crystal & symmetry & theory & remark & average linear CTE at 300 K [ppm/K] \\
\hline
MgHg3Te4 & P-43m & PBEsol & doubtful: two programs disagree under PBEsol & 4.016 \\